At the r²SCAN level, Na4Sn3S8 in C2/c, no. 15 shows an E_above_hull of 28 meV atom⁻¹, a cohesive energy of 3.41 eV atom⁻¹, a ρ of 3.19 g/cm3 and an E_form (SOC) of -0.894 eV atom⁻¹. Measurements on it find a density of 3.23 g/cm³ (monoclinic). According to GGA-PBEsol, MgPb3Sn2S6 in P3m1 has a theoretical bandgap energy of 0.0 eV. At the r²SCAN level, KSc35As28Te14 in P-3, no. 147 shows a magnetic moment of 0.0 μB per atom. At the HSE level, Y6TeO12 in R-3 shows a theoretical bandgap energy of 4.8 eV. At the r²SCAN shifted to the HSE06 gap level, BiCuNpO6 in P-31c, no. 163 shows a refractive index for 589 nm light polarised normal to the c axis of 3.19 and a refractive index at 589 nm for light polarized along c of 4.45. At the r²SCAN level, C40 NbSi2 in P6222 shows an average frequency weighted by the Nb partial VDOS of 221 1/cm and an average frequency weighted by the Si partial VDOS of 298 1/cm. At the r²SCAN level, CdTiSiO5 in C2/c, no. 15 shows an E_above_hull of 7 meV atom⁻¹, a cohesive energy of 5.80 eV atom⁻¹ and a ρ of 4.88 g/cm3. At the r²SCAN level, Rb2CdPb in Cmcm, no. 63 shows a modulus of rigidity of 6.4 GPa, an E of 16.4 GPa, a Poisson's ratio ν of 0.28, a ρ of 4.73 g/cm3, a bulk modulus B of 12.5 GPa and a universal anisotropic index of 1.5. At the r²SCAN level, DyNiIn2 in Cmcm shows a V_zz at the Ni nucleus of 2.84 ×10²¹ V/m², an asymmetry parameter of the electric field gradient at Ni of 0.59, a magnitude of the Ni quadrupole coupling constant of 11.1 MHz, a highest-frequency Ni NQR line of 5.88 MHz, a V_zz at the In nucleus of 9.11 ×10²¹ V/m² and an asymmetry parameter of the electric field gradient at In of 0.04. At the PBE+D3 level, AlB2-type ErSi2 shows a lattice parameter a of 4.047 Å and a unit-cell edge length c of 3.806 Å. Experiment gives it a = 3.799, c = 4.09 Å (hexagonal, AlB2 type, Si-deficient, also given as ErSi1.7). At the r²SCAN+U+rVV10 level, Rb2AgCuBr4Cl2 in I4/mmm shows a N(E_F) of 0.17 per eV per atom. According to r²SCAN, DyCr4Al8 in I4/mmm, no. 139 has a maximum phonon frequency of 413 1/cm, a phonon band centre of 236 1/cm, a Debye temperature θ_D from the average phonon frequency of 452 K, a largest frequency gap in the phonon band structure of 0 1/cm, a vibrational zero-point energy of 43.8 meV atom⁻¹ and a mass-specific isochoric heat capacity at 298 K of 0.492 J g⁻¹ K⁻¹.